Calculated properties

formula  space group  method  result
GaTaMn2  P4/mmm, no. 123  DFT-r2SCAN  distance to the convex hull 98 meV atom⁻¹; E_coh 4.43 eV/atom; electronic density of states at the Fermi level N(EF) 0.47 per eV per atom; bare electronic specific heat coefficient γ 4.40 mJ/(mol K²); density 10.43 g cm⁻³; ΔEf with SOC -0.125 eV/atom
TiInCuS3  Cmcm, no. 63  DFT-r2SCAN  distance to the convex hull 95 meV atom⁻¹; E_coh 4.24 eV/atom; electronic density of states at the Fermi level N(EF) 0.03 per eV per atom; bare electronic specific heat coefficient γ 0.42 mJ/(mol K²); density 4.64 g cm⁻³
La5Ge3  P6_3/mcm, no. 193  DFT-r2SCAN  distance to the convex hull 39 meV atom⁻¹; E_coh 4.72 eV/atom; electronic density of states at the Fermi level N(EF) 0.68 per eV per atom; bare electronic specific heat coefficient γ 12.72 mJ/(mol K²); density 6.17 g cm⁻³
PtY3Ge3  C2/m, no. 12  DFT-r2SCAN  distance to the convex hull 13 meV atom⁻¹; E_coh 5.32 eV/atom; electronic density of states at the Fermi level N(EF) 0.49 per eV per atom; bare electronic specific heat coefficient γ 7.98 mJ/(mol K²); density 7.54 g cm⁻³; ΔEf with SOC -1.072 eV/atom
Y4SnSb3  Pm-3m  r²SCAN+rVV10  distance to the convex hull 65 meV atom⁻¹; E_coh 4.87 eV/atom; electronic density of states at the Fermi level N(EF) 0.29 per eV per atom; bare electronic specific heat coefficient γ 5.44 mJ/(mol K²); density 5.89 g cm⁻³; ΔEf with SOC -1.216 eV/atom
Li4P3  Pnma, no. 62  DFT-r2SCAN  distance to the convex hull 7 meV atom⁻¹; E_coh 3.01 eV/atom; electronic density of states at the Fermi level N(EF) 0.09 per eV per atom; bare electronic specific heat coefficient γ 1.54 mJ/(mol K²); density 1.82 g cm⁻³
Mo2TiSi6  C222, no. 21  DFT-r2SCAN  distance to the convex hull 26 meV atom⁻¹; E_coh 5.35 eV/atom; electronic density of states at the Fermi level N(EF) 0.33 per eV per atom; bare electronic specific heat coefficient γ 7.11 mJ/(mol K²); density 5.58 g cm⁻³
MgZr3Rh4  R-3m  DFT-r2SCAN  distance to the convex hull 37 meV atom⁻¹; E_coh 5.89 eV/atom; electronic density of states at the Fermi level N(EF) 0.76 per eV per atom; bare electronic specific heat coefficient γ 14.32 mJ/(mol K²); density 8.60 g cm⁻³
Au4Mg6Sr  P-6m2, no. 187  DFT-r2SCAN  distance to the convex hull 5 meV atom⁻¹; E_coh 2.92 eV/atom; electronic density of states at the Fermi level N(EF) 0.46 per eV per atom; bare electronic specific heat coefficient γ 12.0 mJ/(mol K²); density 7.32 g cm⁻³; ΔEf with SOC -0.596 eV/atom
BaMgSnSb2  Cmc21  r²SCAN+rVV10  distance to the convex hull 78 meV atom⁻¹; E_coh 3.29 eV/atom; electronic density of states at the Fermi level N(EF) 0.08 per eV per atom; bare electronic specific heat coefficient γ 1.00 mJ/(mol K²); density 5.30 g cm⁻³; ΔEf with SOC -0.672 eV/atom
ZrLi2As2  P-3m1, no. 164  DFT-r2SCAN  distance to the convex hull 0.0 meV atom⁻¹; E_coh 3.95 eV/atom; electronic density of states at the Fermi level N(EF) 0.05 per eV per atom; bare electronic specific heat coefficient γ 0.65 mJ/(mol K²); density 4.54 g cm⁻³
SnCu4Ca2As3  P-4m2, no. 115  DFT-r2SCAN  distance to the convex hull 57 meV atom⁻¹; E_coh 3.69 eV/atom; electronic density of states at the Fermi level N(EF) 0.29 per eV per atom; bare electronic specific heat coefficient γ 6.8 mJ/(mol K²); density 6.13 g cm⁻³; ΔEf with SOC -0.531 eV/atom
Pd3NiTi2HfAs4  Pm, no. 6  DFT-r2SCAN  distance to the convex hull 18 meV atom⁻¹; E_coh 4.79 eV/atom; electronic density of states at the Fermi level N(EF) 0.14 per eV per atom; bare electronic specific heat coefficient γ 3.7 mJ/(mol K²); density 8.66 g cm⁻³; ΔEf with SOC -0.777 eV/atom
Ga2PdSr8  C2/m, no. 12  DFT-r2SCAN  distance to the convex hull 71 meV atom⁻¹; E_coh 2.45 eV/atom; electronic density of states at the Fermi level N(EF) 0.73 per eV per atom; bare electronic specific heat coefficient γ 18.9 mJ/(mol K²); density 3.82 g cm⁻³
VFe2Pt8  C2/m  DFT-r2SCAN  distance to the convex hull 43 meV atom⁻¹; E_coh 5.75 eV/atom; electronic density of states at the Fermi level N(EF) 0.76 per eV per atom; bare electronic specific heat coefficient γ 19.6 mJ/(mol K²); density 17.71 g cm⁻³; ΔEf with SOC -0.331 eV/atom
Hf5ScN5  C2/m, no. 12  DFT-r2SCAN  distance to the convex hull 32 meV atom⁻¹; E_coh 7.25 eV/atom; electronic density of states at the Fermi level N(EF) 0.34 per eV per atom; bare electronic specific heat coefficient γ 8.8 mJ/(mol K²); density 12.12 g cm⁻³; ΔEf with SOC -1.814 eV/atom
GaMnMoN  P-3m1, no. 164  DFT-r2SCAN  distance to the convex hull 121 meV atom⁻¹; E_coh 4.43 eV/atom; electronic density of states at the Fermi level N(EF) 0.56 per eV per atom; bare electronic specific heat coefficient γ 5.32 mJ/(mol K²); density 7.99 g cm⁻³
Ga2FeV3  Cmmm, no. 65  DFT-r2SCAN  distance to the convex hull 59 meV atom⁻¹; E_coh 4.26 eV/atom; electronic density of states at the Fermi level N(EF) 0.43 per eV per atom; bare electronic specific heat coefficient γ 6.00 mJ/(mol K²); density 7.04 g cm⁻³
Au2Pd3Sc2  C2/m, no. 12  DFT-r2SCAN  distance to the convex hull 43 meV atom⁻¹; E_coh 4.73 eV/atom; electronic density of states at the Fermi level N(EF) 0.40 per eV per atom; bare electronic specific heat coefficient γ 6.51 mJ/(mol K²); density 11.33 g cm⁻³; ΔEf with SOC -0.857 eV/atom
Sn2CaSb  P4/mmm, no. 123  r²SCAN+rVV10  distance to the convex hull 123 meV atom⁻¹; E_coh 3.41 eV/atom; electronic density of states at the Fermi level N(EF) 0.49 per eV per atom; bare electronic specific heat coefficient γ 4.64 mJ/(mol K²); density 6.21 g cm⁻³; ΔEf with SOC -0.421 eV/atom
Sn2AuAgSe4  Fmm2, no. 42  r²SCAN+rVV10  distance to the convex hull 172 meV atom⁻¹; E_coh 3.27 eV/atom; electronic density of states at the Fermi level N(EF) 0.15 per eV per atom; bare electronic specific heat coefficient γ 2.88 mJ/(mol K²); density 6.60 g cm⁻³; ΔEf with SOC -0.170 eV/atom
BaAuAl2Si  I4mm  DFT-r2SCAN  distance to the convex hull 0.0 meV atom⁻¹; E_coh 4.01 eV/atom; electronic density of states at the Fermi level N(EF) 0.30 per eV per atom; bare electronic specific heat coefficient γ 3.55 mJ/(mol K²); density 6.34 g cm⁻³; ΔEf with SOC -0.573 eV/atom
Rh2TaMg  P4/mmm, no. 123  DFT-r2SCAN  distance to the convex hull 32 meV atom⁻¹; E_coh 5.73 eV/atom; electronic density of states at the Fermi level N(EF) 0.70 per eV per atom; bare electronic specific heat coefficient γ 6.56 mJ/(mol K²); density 10.92 g cm⁻³; ΔEf with SOC -0.601 eV/atom
MgHf2Zn2  P4/mbm  DFT-r2SCAN  distance to the convex hull 58 meV atom⁻¹; E_coh 3.61 eV/atom; electronic density of states at the Fermi level N(EF) 0.67 per eV per atom; bare electronic specific heat coefficient γ 7.95 mJ/(mol K²); density 9.18 g cm⁻³; ΔEf with SOC -0.139 eV/atom